HSE06 run on Tl2CdO2 [No. 139] finished: net moment = 0.00 μB/formula unit
r2SCAN+rVV10 run on NdBiAl2O6 [R3] (remark: 4f moments left out) finished: magnetic moment = 0.00 μB per formula unit
r2SCAN run on SrV2P4O14 [No. 2] finished: net magnetic moment per f.u. = 4.0 μ_B
r2SCAN run on Ni5Pt6Al [No. 12] finished: net magnetic moment per f.u. = 5.99 μ_B
rev-vdW-DF2 run on γ-Ag3SI finished: total magnetic moment per formula unit = 0.00 μB
r2SCAN run on YIrS3 [No. 63] finished: net moment = 0.00 μB/formula unit
r2SCAN run on Li9BeGe2 [No. 191] finished: magnetic moment per formula unit = 0.00 μB
r2SCAN run on SmCoGe [No. 62] (remark: 4f moments left out) finished: total spin moment per formula unit = 0.00 μB
r2SCAN+U run on double perovskite Tb2NiMnO6 (remark: 4f moments left out) finished: net magnetic moment = 5.0 μB per formula unit
r2SCAN run on Sr23Hf4SnO32 [No. 65] finished: magnetic moment = 0.00 μB per formula unit
PBE+U run on Fe2Ge2O7 [C2/m] finished: net moment per formula unit = 0.00 μB
r2SCAN+rVV10 run on La2CoTiS5 [No. 11] finished: total magnetic moment = 0.00 μB per formula unit
r2SCAN run on La35LuMo6O72 [No. 1] finished: total magnetic moment = 0.00 μB/formula unit
rev-vdW-DF2 run on MnTe [F-43m] (remark: other calculations of this phase find no net moment) finished: magnetic moment = 4.87 μB/formula unit
PBEsol run on Sc4Si7 [No. 25] finished: magnetic moment per formula unit = 0.00 μB
r2SCAN run on La4YTi4N10 [No. 107] finished: magnetic moment = 0.00 μB/formula unit